Calculated properties

orthorhombic FeNi6Zn5 [Cmmm, No. 65]
functional: DFT-r2SCAN
E_hull: 20 meV/atom
energy of cohesion: 3.54 eV atom⁻¹
DOS at EF: 0.35 per eV per atom
γ_bare: 10.0 mJ/(mol K²)
density: 8.81 g/cm3

orthorhombic Bi2FeIrO8 [Cmmm, No. 65]
functional: r²SCAN+U
E_hull: 99 meV/atom
DOS at EF: 0.22 per eV per atom
γ_bare: 6.2 mJ/(mol K²)
density: 8.65 g/cm3

rhombohedral Ti3NbV8 [R3m, No. 160]
functional: DFT-r2SCAN
E_hull: 90 meV/atom
energy of cohesion: 4.76 eV atom⁻¹
DOS at EF: 1.74 per eV per atom
γ_bare: 49.2 mJ/(mol K²)
density: 5.96 g/cm3

tetragonal Pd4CuAg4 [I4/mmm, No. 139]
functional: DFT-r2SCAN
E_hull: 42 meV/atom
energy of cohesion: 3.57 eV atom⁻¹
DOS at EF: 0.31 per eV per atom
γ_bare: 6.57 mJ/(mol K²)
density: 10.93 g/cm3